DFT results

According to the RPA on the bulk modulus (on r2SCAN's orbitals), rhombohedral ordered Hg0.2Cd0.8S [R3m] has a bulk modulus by the RPA of 64.5 GPa.

At the the RPA on the bulk modulus (on r2SCAN's orbitals) level, orthorhombic NiSnSb [Pmn21] shows a bulk modulus by the RPA of 89 GPa.